Crystal & Symmetry & Theory & Result \\
\hline
GaV2O4 & I41md & r²SCAN+U & maximal altermagnetic spin-splitting energy 0.33 eV; average altermagnetic spin splitting 0.049 eV \\
Cs$_{2}$MnInF$_{6}$ & P4$_{2}$/mmc & DFT-r2SCAN & maximal altermagnetic spin-splitting energy 0.48 eV; average altermagnetic spin splitting 0.067 eV; altermagnetic (AM) stabilisation energy ΔE = min(E$_{non}$-AM) − min(E$_{AM}$) 3.3 meV per magnetic atom \\